Al3P2As (space group Imm2), +1.6% biaxial strain in the (001) plane | PET-OMAD-S (machine-learned potential) | volume: 22 Å³/atom